Within r²SCAN+SOC, copper zinc chromium telluride (CuZnCr4Te8) (F-43m) is found to have an orbital moments (spins along a, Cu) of 0.003 μB and an orbital moments (spins along a, Cr) of 0.013 μB. Within r²SCAN+SOC, chromium titanium fluoride (CrTi2F9) (C2) is found to have an orbital moments (spins along [1 0 −0.84], Cr) of -0.028 μB, an orbital moments (spins along [1 0 −0.84], Ti) of -0.015 μB, an orbital moments (spins along b, Cr) of -0.026 μB and an orbital moments (spins along b, Ti) of -0.021 μB. YCoSi (P4/nmm) was studied in r²SCAN+SOC, where its orbital moments (spins along c, Co) equals 0.037 μB. Within r²SCAN+SOC, the Sc-Ti-Zn compound Sc2TiZn (P4/mmm) is found to have an orbital moments (spins along c, Ti) of -0.011 μB and an orbital moments (spins along a, Ti) of -0.014 μB. the Cr-Rh-Pt compound CrRhPt (I4mm) was studied in r²SCAN+SOC, where its orbital moments (spins along [1 −1 0], Cr) equals 0.047 μB, its orbital moments (spins along [1 −1 0], Pt) equals 0.001 μB, its orbital moments (spins along [110], Cr) equals 0.044 μB and its orbital moments (spins along [110], Pt) equals 0.020 μB. Within r²SCAN+SOC, the Fe-Pd-Au compound FePd2Au (P4/mmm) is found to have an orbital moments (spins along a, Pd) of 0.028 μB. iron nickel copper nitride (Fe2NiCuN) (P4/mmm) was studied in r²SCAN+SOC, where its orbital moments (spins along c, Ni) equals 0.037 μB, its orbital moments (spins along c, Cu) equals 0.004 μB, its orbital moments (spins along c, N) equals 0.002 μB and its orbital moments (spins along [110], Ni) equals 0.010 μB. yttrium chromium gallium germanide (Y3CrGa3Ge2) (P-62m) was studied in r²SCAN+SOC, where its orbital moments (spins along a, Y) equals -0.001 μB. Within r²SCAN+SOC, the Sc-Co-Ni compound Sc5Co4Ni (P4/mmm) is found to have an orbital moments (spins along c, Ni) of 0.008 μB and an orbital moments (spins along a, Ni) of 0.015 μB. CuMnS4Sb (Imma) was studied in r²SCAN+SOC, where its orbital moments (spins along c, Cu) equals 0.010 μB and its orbital moments (spins along a, Cu) equals 0.011 μB. Within r²SCAN+SOC, CuO3Se (P21/m) is found to have an orbital moments (spins along [1 0 0.60], Cu) of 0.025 μB and an orbital moments (spins along b, Cu) of 0.046 μB. Within r²SCAN+SOC, manganese rhodium telluride (Mn2RhTe6) (P-31m) is found to have an orbital moments (spins along c, Rh) of 0.015 μB, an orbital moments (spins along [1 −1 0], Mn) of 0.049 μB and an orbital moments (spins along [1 −1 0], Rh) of 0.025 μB. Within r²SCAN+SOC, ZrCrIn5 (P4/mmm) is found to have an orbital moments (spins along c, Cr) of -0.033 μB. the Fe-Ru-Ir compound Fe2Ru2Ir5 (C2/m) was studied in r²SCAN+SOC, where its orbital moments (spins along b, Fe) equals 0.085 μB. L21 AlCo2Cr was studied in r²SCAN+SOC, where its orbital moments (spins along a, Co) equals 0.015 μB. Within r²SCAN+SOC, Ta4FeP (P4/mcc) is found to have an orbital moments (spins along c, Ta) of -0.004 μB, an orbital moments (spins along c, Fe) of 0.104 μB and an orbital moments (spins along a, Fe) of 0.062 μB. NiTa8C4S8 (R-3m) was studied in r²SCAN+SOC, where its orbital moments (spins along c, Ni) equals 0.063 μB and its orbital moments (spins along a, Ni) equals 0.062 μB. Within r²SCAN+SOC, the Ti-V-Ir compound Ti2VIr (Fm-3m) is found to have an orbital moments (spins along a, Ti) of -0.009 μB and an orbital moments (spins along a, V) of 0.002 μB. Within r²SCAN+SOC, the Mo-Fe-Rh compound MoFe4Rh (F-43m) is found to have an orbital moments (spins along a, Mo) of -0.037 μB, an orbital moments (spins along a, Fe) of 0.063 μB and an orbital moments (spins along a, Rh) of 0.063 μB. Within r²SCAN+SOC, EuHIO (C2/m) is found to have an orbital moments (spins along b, I) of 0.002 μB. sodium mercury fluoride (NaHgF4) (C2/m) was studied in r²SCAN+SOC, where its orbital moments (spins along [−0.03 0 1], Hg) equals 0.074 μB and its orbital moments (spins along [1 0 0.44], Hg) equals 0.071 μB. Cl3FeMn7O10 (Fm-3m) was studied in r²SCAN+SOC, where its orbital moments (spins along a, Fe) equals 0.015 μB. AgCu2MnS4 (I-42m) was studied in r²SCAN+SOC, where its orbital moments (spins along c, Ag) equals 0.017 μB, its orbital moments (spins along c, Cu) equals 0.032 μB, its orbital moments (spins along c, S) equals -0.002 μB and its orbital moments (spins along a, Cu) equals 0.026 μB. the Co-Pd-Ag compound CoPd2Ag (P4/mmm) was studied in r²SCAN+SOC, where its orbital moments (spins along c, Co) equals 0.104 μB, its orbital moments (spins along c, Pd) equals 0.029 μB, its orbital moments (spins along a, Co) equals 0.067 μB and its orbital moments (spins along a, Pd) equals 0.030 μB. lanthanum iron aluminum silicide (La3FeAl3Si2) (P-62m) was studied in r²SCAN+SOC, where its orbital moments (spins along b, La) equals -0.002 μB. Within r²SCAN+SOC, zirconium manganese platinum silicide (Zr2MnPt3Si4) (P-4m2) is found to have an orbital moments (spins along a, Zr) of -0.003 μB and an orbital moments (spins along a, Mn) of 0.051 μB. Within r²SCAN+SOC, manganese copper gallium carbide (Mn4CuGaC2) (P-6m2) is found to have an orbital moments (spins along c, Cu) of 0.013 μB and an orbital moments (spins along a, Cu) of 0.013 μB. D019 Co3Nb was studied in r²SCAN+SOC, where its orbital moments (spins along c, Nb) equals -0.004 μB, its orbital moments (spins along c, Co) equals 0.054 μB and its orbital moments (spins along b, Co) equals 0.046 μB. Within r²SCAN+SOC, the La-Co-Sn compound La2Co2Sn (C2/c) is found to have an orbital moments (spins along b, La) of -0.001 μB and an orbital moments (spins along b, Co) of 0.085 μB. Within r²SCAN+SOC, MnPdPtCu (F-43m) is found to have an orbital moments (spins along [1 −1 1], Cu) of -0.001 μB and an orbital moments (spins along [110], Pd) of 0.008 μB. the Ta-Co-Ni compound TaCoNi4 (F-43m) was studied in r²SCAN+SOC, where its orbital moments (spins along a, Ta) equals -0.009 μB, its orbital moments (spins along a, Co) equals 0.077 μB and its orbital moments (spins along a, Ni) equals 0.009 μB. VAs (Cmcm) was studied in r²SCAN+SOC, where its orbital moments (spins along c, V) equals -0.024 μB.